cubic In2HgS4 in Fd-3m | M05-2X | calculated widest gap in the density of states around EF 3.866 eV | calculated energy gap between occupied and unoccupied states 3.866 eV; vs experiment: band gap 2.0 eV (spinel)
BaEuI2Br2 in P2/c | r2SCAN+rVV10 | NN Eu–Br separation 3.03 Å | NN Eu–I separation 3.15 Å | NN Ba–Br separation 3.39 Å
trigonal U2PN2 in P-3m1, phosphorus-site antimony (Sb_P), sublattice concentration 1/6 | PET-OMat-S (machine-learned potential) | substitution energy 1.96 eV
hexagonal TaY2B6 in P6/mmm | r²SCAN (remark: metallic, and in good metals electrons carry most of the heat) | K/G 1.13 | compressional wave velocity 7.82 km/s | transverse speed of sound 4.98 km/s | average speed of sound 5.47 km/s | Debye temperature TD 734 K | glass limit of κ_lat 2.0 W/(m K)
Ti55Zr14Y12N19 glass (at.%) | r²SCAN (remark: a learned potential made the glass; some cells are partly ordered; this method failed its lab check) | κ_total(100 K) 1.43 W/(m K) | κ_total(150 K) 2.03 W/(m K) | κ_total(200 K) 2.58 W/(m K) | κ_total(250 K) 3.12 W/(m K) | κ_total(400 K) 4.76 W/(m K) | κ_total(500 K) 5.88 W/(m K)
triclinic VIn2MgO6 in P1 | r2SCAN+U | net magnetization 0.10 Bohr magnetons per atom
monoclinic Li4NiMn3P4O16 in Pm | r2SCAN+U | effective DOS Nv (T = 300 K) 3.6e+20 per cm³ | ΔE to next VB (same spin) 0.05 eV | energy spacing ΔE between the α- and β-spin valence-band tops 0.25 eV
monoclinic SnCo2La2GeC in Cm | r²SCAN | density of states at the Fermi level 0.56 per eV per atom
orthorhombic Cu2Y3(010) in Cmmm, outermost layer Y, subsurface Y and Cu and, on the other side, outermost layer Y, subsurface Cu | r²SCAN | average surface formation energy 0.98 J/m2 | tensile surface stress averaged over both faces and all in-plane directions 1.4 N/m
orthorhombic PdBaP2 in Cmcm | r²SCAN | reflectance at 450 nm 32 % | reflectance at 550 nm 41 % | reflectance at 633 nm 52 % | reflectance at 650 nm 53 %
UTiBr6 in C2/m | r2SCAN+U+rVV10 | mean Bader charge on uranium atoms 2.17 e | mean Bader charge on titanium atoms 1.58 e | mean Bader charge on bromine atoms -0.63 e
monoclinic Eu2O2Br in C2/m | r²SCAN | net magnetization 2.60 Bohr magnetons per atom
Ca4SnTe5 in I4/mmm | r2SCAN+rVV10 | F_vib(50 K) 20 meV/atom | F_vib(100 K) 14 meV/atom | F_vib(200 K) -13 meV/atom | F_vib(298 K) -52 meV/atom | F_vib(600 K) -214 meV/atom | F_vib(1000 K) -489 meV/atom
ScTiC2 in R-3m | r²SCAN | mean atomic volume 11.3 Å^3/atom
rhombohedral BiLiS2 in R-3m | r²SCAN | size of the Bi NMR quadrupolar coupling CQ 45.3 MHz | highest NQR transition frequency for Bi 7.55 MHz | zz component of the S electric-field-gradient tensor in its principal axis system 0.57 ×10²¹ V/m² | ηQ(S) 0.00 | size of the S NMR quadrupolar coupling CQ 0.959 MHz | highest NQR transition frequency for S 0.479 MHz
orthorhombic Pd2Ta in Immm, palladium-site titanium (Ti_Pd), sublattice concentration 1/18 | r²SCAN | density of states within about 0.4 eV of the Fermi energy 0.639 states/eV per atom
monoclinic Sb2O3 in C2/m | r2SCAN+rVV10 | CB effective mass mn* within the layers 0.44 m₀ | electron DOS effective mass 0.91 m₀ | effective conduction band density of states (300 K) 2.2e+19 per cm³ | ΔE to next CB 1.28 eV | hole eff. mass 0.43 m₀ | in-plane effective mass of holes 0.35 m₀
rhombohedral MgPSe3 in R-3, 2D sheet, 2-layer stack | r2SCAN+D3(BJ) | cleaving energy 0.29 J/m2
monoclinic NbBi2AgO6 in P21/c | HSE06 | calculated Eg^dir 3.59 eV | calculated band gap with SOC 2.92 eV | calculated lowest direct energy gap with spin–orbit effects 3.31 eV
triclinic C6H16CoN10O8 in P-1 | r2SCAN+rVV10 | bandgap pressure coefficient αP -10.9 meV/GPa | calculated volume deformation potential of the band gap aV 0.24 eV | calculated aV (lowest direct gap) 0.21 eV | relative change in magnetic moment per unit volumetric strain, (dM/M)/(dV/V) 0.00 | incompressibility K 22.3 GPa
trigonal ordered MoS0.5Se1.25Te0.25 in P3m1 | rVV10 | frequency of the lowest Γ-point optical mode (negative values denote imaginary frequencies) 14.70 1/cm
cubic Bi12Pt4Sr in Im-3 | r2SCAN+rVV10 (remark: metallic, and in good metals electrons carry most of the heat) | K/G 4.15 | compressional wave velocity 2.96 km/s | transverse speed of sound 1.26 km/s | average speed of sound 1.43 km/s | Debye temperature TD 139 K | glass limit of κ_lat 0.32 W/(m K)
triclinic Cu3Cr4P6O24(001) in P-1, outermost layer half a layer of O, subsurface Cr, from the bulk band edges | r2SCAN+U | surface IP 6.50 eV
orthorhombic MnPt4Fe5 in Pmmm | MACE-MPA-0 (machine-learned potential) | ΔEf -0.16 eV atom⁻¹
monoclinic Cd2As3I in C2/c, +2% biaxial strain parallel to (010) | GLLB-SC | calculated Eg 1.32 eV
orthorhombic RhSc2Y in Cmcm | r²SCAN | (ρλ)_max (worst transport axis) 37.5 ×10⁻¹⁶ Ω m² | spin polarization of the current 13 %
CuHfP2 in P4/nmm, (100) surface, 10.6 Å film | WC | work function Φ 4.58 eV
trigonal CdOs2ZrSc2 in P-3m1 | r²SCAN | surface energy for the energetically favored orientation and termination 1.23 J/m2 | Φ (lowest-energy face, lowest-energy termination) 2.89 eV
half-Heusler SnIrNb, positive charge carriers (holes) | HSE06+SOC | Seebeck coefficient at 900 K and a carrier concentration of 1e+18 cm⁻³ 780 μV K⁻¹ | Seebeck coefficient at 900 K and a carrier concentration of 1e+19 cm⁻³ 612 μV K⁻¹ | Seebeck coefficient at 900 K and a carrier concentration of 1e+20 cm⁻³ 415 μV K⁻¹ | Seebeck coefficient at 900 K and a carrier concentration of 1e+21 cm⁻³ 229 μV K⁻¹
Y5ZrP6 in C2/m | r²SCAN | 44 component of the elastic stiffness tensor in Voigt notation 84.6 GPa | 55 component of the elastic stiffness tensor in Voigt notation 83.9 GPa | 66 component of the elastic stiffness tensor in Voigt notation 69.6 GPa | 15 component of the elastic stiffness tensor in Voigt notation -20.3 GPa | 25 component of the elastic stiffness tensor in Voigt notation 21.0 GPa | 35 component of the elastic stiffness tensor in Voigt notation 0.2 GPa
TiTa3Mo4 in P4/mmm | r²SCAN | 11 component of the elastic stiffness tensor in Voigt notation 294 GPa | 12 component of the elastic stiffness tensor in Voigt notation 209 GPa | 13 component of the elastic stiffness tensor in Voigt notation 166 GPa | 33 component of the elastic stiffness tensor in Voigt notation 334 GPa | 44 component of the elastic stiffness tensor in Voigt notation 38.1 GPa | 66 component of the elastic stiffness tensor in Voigt notation 81.7 GPa
La3BiO7 in Cmcm | r2SCAN shifted to the HSE06 gap | E_onset (direct absorption, α = 1/μm) 3.45 eV | calculated blueshift of the absorption onset from the bandgap 0.64 eV | E_onset (direct absorption, α = 10/μm) 3.77 eV | direct absorption coefficient at 589 nm 0.00 per μm | photovoltaic efficiency limit of a 0.5 μm film from direct optical transitions 1.5 %